Calculated properties

## Co<sub>3</sub>Pd (space group #65)
EAM (force field) results
cell volume (Z = 2): 98.29 Å³
volume per atom: 12.29 Å³

## Rh<sub>4</sub>U<sub>3</sub>Ge<sub>4</sub> (space group #71)
GGA-PBEsol results
cell volume (Z = 2): 381.7 Å³

## magnesium indium telluride (space group #82)
r2SCAN+rVV10 results
cell volume (Z = 2): 492.5 Å³
volume per atom: 35.18 Å³

## ordered SrInP<sub>0.5</sub>As<sub>0.5</sub> (space group #187)
HSE06 results
cell volume (6 atoms): 172.6 Å³

## NaLaTa2O7 (space group Imma)
GGA-PBEsol results
cell volume: 582.1 Å³
number of atoms in the cell: 44
volume per atom: 13.23 Å³

## Cs<sub>2</sub>Ba<sub>3</sub>P<sub>4</sub>O<sub>14</sub> (space group #19)
HSE06 results
cell volume (Z = 4): 1653 Å³
volume per atom: 17.97 Å³

## ordered In<sub>0.5</sub>Ga<sub>0.5</sub>As<sub>0.5</sub>P<sub>0.5</sub> (space group #115)
GGA-PBEsol results
cell volume (8 atoms): 191.6 Å³
volume per atom: 23.96 Å³

## TiTeO<sub>4</sub> (space group #33)
r2SCANh results
cell volume: 286.1 Å³
number of formula units Z: 4

## BiPtTe (space group #31)
r²SCAN results
cell volume (6 atoms): 158.5 Å³

## Re2SSeTe2 (space group P-1)
r2SCAN+D3(BJ) results
cell volume (12 atoms): 271.2 Å³

## HgCd<sub>5</sub>Se<sub>6</sub> (space group #157)
vdW-DF2 results
cell volume (12 atoms): 380.0 Å³

## B2 AuMg
AM05 results
cell volume: 35.11 Å³
number of atoms in the cell: 2

## Sr<sub>2</sub>BN<sub>2</sub>I (space group #166)
BLYP results
cell volume (hexagonal axes): 447.2 Å³
number of formula units Z: 3
volume per atom: 24.85 Å³

## Pb<sub>2</sub>Pt (space group #140)
r²SCAN results
cell volume (Z = 4): 285.8 Å³

## cubic barium metatitanate
PET-OMAD-S (machine-learned potential) results
cell volume: 62.79 Å³
number of formula units Z: 1

## Ga<sub>2</sub>In<sub>3</sub>P<sub>4</sub>As (space group #119)
GFN1-xTB (tight binding) results
cell volume: 494.8 Å³
number of formula units Z: 2

## InNbTiC (space group #164)
MACE-MPA-0 (machine-learned potential) results
cell volume: 126.1 Å³
number of formula units Z: 2

## bcc gold
GGA-PBEsol results
cell volume: 34.02 Å³
number of atoms in the cell: 2
volume per atom: 17.01 Å³

## Mg<sub>4</sub>CsSbP<sub>2</sub> (space group #123)
r²SCAN results
cell volume (Z = 1): 221.7 Å³
volume per atom: 27.72 Å³

## Be<sub>3</sub>Cd<sub>2</sub>S<sub>3</sub>Se<sub>2</sub> (space group #44)
r²SCAN results
cell volume (Z = 2): 388.9 Å³

## KCu2Sb2 (space group I4/mmm)
r2SCAN+rVV10 results
cell volume: 231.6 Å³
number of atoms in the cell: 10

## MoCa<sub>2</sub>O<sub>4</sub> (space group #55)
HSE06 results
cell volume: 177.0 Å³
number of formula units Z: 2

## HgAuAgSiTe<sub>4</sub> (space group #82)
PET-OMAD-S (machine-learned potential) results
cell volume: 489.9 Å³
number of formula units Z: 2

## RuNiBa<sub>2</sub>Te<sub>6</sub> (space group #4)
r²SCAN results
cell volume: 2554 Å³
number of atoms in the cell: 80
volume per atom: 31.93 Å³

## Rb3GdMgHfO6 (space group C2)
r²SCAN results
cell volume (24 atoms): 375.1 Å³
volume per atom: 15.63 Å³

## CuCd (space group P4/mmm)
LDA results
cell volume (2 atoms): 29.37 Å³
volume per atom: 14.69 Å³

## Ir<sub>4</sub>Pt<sub>3</sub>PdNi<sub>8</sub>O<sub>32</sub> (space group #25)
r²SCAN results
cell volume (Z = 1): 475.2 Å³
volume per atom: 9.900 Å³

## TiZrHfTe<sub>6</sub> (space group #8)
r2SCAN+D3(BJ) results
cell volume (Z = 2): 529.3 Å³

## Ga2Al3N5 (space group Imm2)
HSE06 results
cell volume: 215.4 Å³
number of atoms in the cell: 20
volume per atom: 10.77 Å³

## In<sub>3</sub>CuPd<sub>2</sub>La<sub>3</sub> (space group #189)
r²SCAN results
cell volume: 214.9 Å³
number of atoms in the cell: 9

## HgZn<sub>2</sub>Mg<sub>3</sub>S<sub>6</sub> (space group #156)
GGA-PBEsol results
cell volume (12 atoms): 262.3 Å³
volume per atom: 21.86 Å³

## Al<sub>16</sub>Pd<sub>7</sub>Ti<sub>6</sub> (space group #225)
r²SCAN results
cell volume: 1795 Å³
number of formula units Z: 4
volume per atom: 15.47 Å³